Calculated properties

Calculations on TbBS3 [Pna21, No. 33] with DFT (PBE) yield an E_form of -1.23 eV atom⁻¹. With r²SCAN+rVV10, we obtain for GaSnO(BO3) [Pnma, No. 62] an E_form of -2.10 eV atom⁻¹.